1. monoclinic LuP₂O₂N₃ in P2₁/c: DFT-r2SCAN cell volume V (32 atoms) 382.1 Å³, volume per atom 11.94 Å³
2. monoclinic Ca₃Ir₂Ge₄ in C2/m: DFT-r2SCAN cell volume V (Z = 2) 371.9 Å³
3. hexagonal dinickel silicide: SevenNet-0 (machine-learned potential) cell volume V (Z = 2) 65.63 Å³, volume per atom 10.94 Å³
4. tetragonal CsRb₂CuO₂ in I4/mmm: DFT-HSE06 cell volume V 309.5 Å³, number of formula units Z 2, volume per atom 25.79 Å³
5. tetragonal V₂SiO₅ in I4₁/amd: DFT-PBEsol cell volume V (Z = 4) 350.6 Å³
6. tetragonal PaRu₂Ga in P4/mmm: DFT-r2SCAN cell volume V (Z = 1) 66.36 Å³
7. orthorhombic TiGe in Cmcm: DFT-r2SCAN cell volume V (Z = 4) 127.8 Å³
8. monoclinic SbOSe in C2: r2SCAN+rVV10 cell volume V 254.2 Å³, number of formula units Z 4, volume per atom 21.18 Å³
9. rhombohedral NaLaSn₂O₆ in R3: HSE12s (remark: doubtful) cell volume V (hexagonal axes) 377.0 Å³, number of formula units Z 3
10. LiLaTh2N4 in Cmcm: DFT-r2SCAN cell volume V (Z = 4) 515.2 Å³
11. monoclinic Ba₄GaN in C2/m: r2SCAN+rVV10 cell volume V 893.5 Å³, number of formula units Z 4
12. tetragonal BaCdSb₂ in I4/mmm: DFT-r2SCAN cell volume V (16 atoms) 519.5 Å³, volume per atom 32.47 Å³
13. hexagonal LiBeP in P6₃/mmc: TPSS cell volume V 69.59 Å³, number of atoms in the cell 6
14. Na2SrBi2O5 in P1: r2SCAN+rVV10 cell volume V 156.7 Å³, number of formula units Z 1, volume per atom 15.67 Å³
15. NaLi7 in Im-3m: WC cell volume V 358.3 Å³, number of formula units Z 2
16. rhombohedral Ag₂HfSeO₆ in R3: SevenNet-l3i5 (machine-learned potential) cell volume V (hexagonal axes, 30 atoms) 408.7 Å³
17. tetragonal CuZn₂AlS₄ in I4̄2m: DFT-PBEsol cell volume V 298.1 Å³, number of atoms in the cell 16
18. rhombohedral TaRh₃ in R3̄m: DFT (LDA) cell volume V (hexagonal axes, 12 atoms) 167.2 Å³
19. orthorhombic yttrium disilicide in Cmcm: DFT-PBEsol cell volume V 232.9 Å³, number of formula units Z 4
20. monoclinic Sc₄NiPt in P2₁/m: DFT-r2SCAN cell volume V 234.2 Å³, number of atoms in the cell 12
21. orthorhombic CuW₃Se₆ in Cmc2₁: DFT-r2SCAN cell volume V (40 atoms) 809.6 Å³
22. hexagonal TaNiGa in P6̄2m: DFT-r2SCAN cell volume V (9 atoms) 126.5 Å³
23. cadmoselite (cadmium selenide): PET-OMAD-S (machine-learned potential) cell volume V 112.6 Å³, number of formula units Z 2
24. PbTi2HfO6 in P4/mmm: MACE-MPA-0 (machine-learned potential) cell volume V (Z = 1) 118.3 Å³
25. antifluorite potassium selenide in Fm3̄m: DFT (LDA) cell volume V (12 atoms) 414.1 Å³
26. monoclinic Ga₂Si₂O₇ in C2/m: DFT-r2SCAN cell volume V (22 atoms) 229.0 Å³
27. tetragonal MgMnCoPt in P4̄2m: DFT-r2SCAN cell volume V 226.3 Å³, number of formula units Z 4
28. Zr5C2N3 in C2/m: PET-MAD-S 1.6 (machine-learned potential) cell volume V (Z = 2) 250.3 Å³
29. β-lithium aluminide: PET-OMAD-S (machine-learned potential) cell volume V (16 atoms) 252.2 Å³
30. orthorhombic Hf₃TiPt₆Ni₆ in Fmm2: MACE-MPA-0 (machine-learned potential) cell volume V 924.5 Å³, number of formula units Z 4
31. monoclinic sulfur in C2/m: DFT-PBEsol cell volume V 101.0 Å³, number of atoms in the cell 6
32. tetragonal Au₃InSb₂ in I4/mmm: PET-OMat-S (machine-learned potential) cell volume V (Z = 2) 286.4 Å³